Formula & Space group & Case & observed & Functional & Remark & Result \\
\hline
LiSrAs & Pnma & - & - & HSE06 + spin-orbit coupling & - & S (undoped, 900 K) -63 μV K⁻¹ \\
β′-TaRu & - & - & Young's modulus = 250 GPa (L1_0) & DFT-r2SCAN & - & modulus of rigidity (G) 80 GPa; modulus of elasticity in tension 218 GPa \\
CaRu2B2 & C2/c & - & - & DFT-r2SCAN & - & Ca 3d contribution to N(E_F) in states per eV per Ca atom 0.14; Ru 4d contribution to N(E_F) in states per eV per Ru atom 0.76; B 2p contribution to N(E_F) in states per eV per B atom 0.12 \\
Ba3Al2MoO8 & P-3m1 & - & - & r2SCAN+U & - & cell volume per atom 14.7 Å³/atom \\
MnTi2O5 & Cmcm & at a temperature of 300 K & - & r2SCAN+U & - & Λ_median of heat-carrying phonons 37 nm; median group speed of heat-conducting phonon modes 3.7 km/s; median relaxation time of heat-carrying phonons 7.9 ps \\
K2SnHBr5 & Cmc2_1 & - & - & r2SCAN+rVV10 & - & principal component of the electric field gradient at the tin site -7.17 ×10²¹ V/m²; electric field gradient asymmetry η at the tin nucleus 0.28; principal component of the electric field gradient at the hydrogen site 1.71 ×10²¹ V/m²; electric field gradient asymmetry η at the hydrogen nucleus 0.03; magnitude of C_Q(H) 0.118 MHz; frequency of the uppermost H NQR line 0.089 MHz \\
In12GeBi3 & P4/mmm & - & - & DFT-r2SCAN & - & 450 nm reflectance 82 %; 550 nm reflectance 81 %; 633 nm reflectance 80 %; 650 nm reflectance 81 % \\
BaSi7P10 & P1 & P antisite on the Si site, 1a (0.67, 0.38, 0.17), allowed μ_i giving the lowest defect ΔH_f & - & r2SCAN with HSE06 band edges & further charges may be stable & defect formation energy E^f for a mid-gap Fermi level 0.46 eV \\